First-principles data

Compound  Symmetry  Functional  Result
rhombohedral Sc<sub>2</sub>Ru<sub>3</sub>Ga  R-3m, rhombohedral  DFT (r2SCAN)  mean net atomic charge of Sc from Bader analysis 1.55 e; mean net atomic charge of Ru from Bader analysis -0.99 e; mean net atomic charge of Ga from Bader analysis -0.13 e
tetragonal BaAgZnGe<sub>2</sub>  I-4m2, tetragonal  DFT (r2SCAN)  mean net atomic charge of Ba from Bader analysis 1.25 e; mean net atomic charge of Ag from Bader analysis -0.28 e; mean net atomic charge of Zn from Bader analysis 0.17 e; mean net atomic charge of Ge from Bader analysis -0.57 e
orthorhombic LiScHfS<sub>4</sub>  Imma, orthorhombic  DFT (r2SCAN)  mean net atomic charge of Li from Bader analysis 0.89 e; mean net atomic charge of Sc from Bader analysis 1.89 e; mean net atomic charge of Hf from Bader analysis 2.29 e; mean net atomic charge of S from Bader analysis -1.27 e
NaLi2PuCl8  P-1  r2SCAN+U  mean net atomic charge of Na from Bader analysis 0.89 e; mean net atomic charge of Li from Bader analysis 0.90 e; mean net atomic charge of Pu from Bader analysis 2.31 e; mean net atomic charge of Cl from Bader analysis -0.63 e
L21 Ni<sub>2</sub>TaGa  -  DFT (r2SCAN)  mean net atomic charge of Ni from Bader analysis -0.65 e; mean net atomic charge of Ta from Bader analysis 1.24 e; mean net atomic charge of Ga from Bader analysis 0.05 e
β-CeIr<sub>2</sub>Si<sub>2</sub>  -  DFT (r2SCAN)  mean net atomic charge of Ce from Bader analysis 1.63 e; mean net atomic charge of Ir from Bader analysis -1.78 e; mean net atomic charge of Si from Bader analysis 0.97 e
monoclinic Li<sub>2</sub>NbO<sub>2</sub>N  C2/c, monoclinic  DFT (r2SCAN)  mean net atomic charge of Li from Bader analysis 0.90 e; mean net atomic charge of Nb from Bader analysis 2.65 e; mean net atomic charge of O from Bader analysis -1.39 e; mean net atomic charge of N from Bader analysis -1.66 e
tetragonal BaPdCuSb<sub>2</sub>  P4/nmm, tetragonal  DFT (r2SCAN)  mean net atomic charge of Ba from Bader analysis 1.29 e; mean net atomic charge of Pd from Bader analysis -0.67 e; mean net atomic charge of Cu from Bader analysis -0.05 e; mean net atomic charge of Sb from Bader analysis -0.29 e
SrCo6O11  P63/mmc  r2SCAN+U  mean net atomic charge of Sr from Bader analysis 1.65 e; mean net atomic charge of Co from Bader analysis 1.58 e; mean net atomic charge of O from Bader analysis -1.01 e
tetragonal ZrRh<sub>2</sub>Ir  P4/mmm, tetragonal  DFT (r2SCAN)  mean net atomic charge of Zr from Bader analysis 1.79 e; mean net atomic charge of Rh from Bader analysis -0.48 e; mean net atomic charge of Ir from Bader analysis -0.84 e
monoclinic Y<sub>2</sub>ScZrAs<sub>4</sub>  P2/m, monoclinic  DFT (r2SCAN)  mean net atomic charge of Y from Bader analysis 1.77 e; mean net atomic charge of Sc from Bader analysis 1.67 e; mean net atomic charge of Zr from Bader analysis 1.79 e; mean net atomic charge of As from Bader analysis -1.75 e
tetragonal CaInSb  I4/mmm, tetragonal  r2SCAN+rVV10  mean net atomic charge of Ca from Bader analysis 1.39 e; mean net atomic charge of In from Bader analysis 0.01 e; mean net atomic charge of Sb from Bader analysis -1.40 e